First-principles data

| formula | space group | method | lowest optical phonon at the zone centre (negative if imaginary) [cm⁻¹] |
|---|---|---|---|
| tetragonal CsKH$_{2}$I$_{4}$ | I422, tetragonal | DFT-LDA | 16.59 |